crystal & symmetry & method & depth of the other spin channel's band edge below the valence band maximum [eV] & energy of the other spin channel's band edge above the conduction band minimum [eV] \\
\hline
CsRb2GdF6 & C2/m, no. 12 & DFT (r2SCAN) & 0.76 & 0.05 \\
Na2AgPuI6 & R3, no. 146 & r²SCAN+U & 0.26 & 1.71 \\
PbCuPuS3 & P2_1/m, no. 11 & DFT (r2SCAN) & 0.83 & 0.78 \\
CsCeMo2O8 & P-3m1, no. 164 & r²SCAN+U & 3.21 & 0.04 \\